{"compound": "Se2 Si1 Sr2 Te2", "space_group": "P2_1/m, #11", "method": "r2SCAN", "density [g/cm³]": 4.72, "energy above competing phases [meV/atom]": 2, "cohesive energy [eV/atom]": 3.96}
{"compound": "C16H12Cl4N2", "space_group": "P2_1/c, #14", "method": "r2SCAN+rVV10", "volume [Å³ per atom]": 11.2}